crystal & symmetry & system & method & surface ionization energy [eV] \\
\hline
Mg$_5$SeS$_4$(112) surface & I4/mmm, #139 & MgSe termination above MgS, from the bulk band edges & DFT-HSE06 & 5.90 \\
V$_9$Te$_8$(100) surface & P1, #1 & 2 Te termination above V, from the bulk band edges & DFT-HSE06 & 5.73 \\
K2S2O8 & P-1 & (010) surface, ending in O over K, from the bulk band edges & DFT-HSE06 & 8.33 \\
BaCrF$_5$(010) surface & P2$_1$2$_1$2$_1$, #19 & F termination above 2 F, from the bulk band edges & r2SCAN+U & 6.96 \\
sodium alanate(101) surface & I4$_1$/a, #88 & d$_{slab}$ = 9.0 Å & r2SCAN+D3(BJ)-ATM & 5.89 \\
TiGeTe$_6$(100) surface & C2/m, #12 & 2 Te termination above 2 Te and Te, from the bulk band edges & DFT-HSE06 & 4.95 \\
Ga$_3$Al$_2$P$_4$Sb(100) surface & Imm2, #44 & d$_{slab}$ = 7.9 Å & DFT-r2SCAN & 4.95 \\
SnP$_2$O$_3$Cl$_8$(001) surface & P-1, #2 & half a layer of Cl termination above half a layer of Cl and P, from the bulk band edges & r2SCAN+rVV10 & 7.29 \\
CaCo$_2$F$_6$(10-10) surface & P-31m, #162 & half a layer of CaF$_2$ termination above CoF$_2$, from the bulk band edges & r2SCAN+U & 6.24 \\
MgCl$_2$·H$_2$O(001) surface & Pnma, #62 & H termination above O, from the bulk band edges & r2SCAN+rVV10 & 7.03 \\
Sr$_3$ZnO$_4$(221) surface & Cmmm, #65 & O termination above SrZn, from the bulk band edges & DFT-r2SCAN & 4.11 \\
monoclinic C₁₄H₈AgN₅ & No. 15 & (110)-oriented surface, Ag termination above N, H and N, from the bulk band edges & r2SCAN+rVV10 & 5.37 \\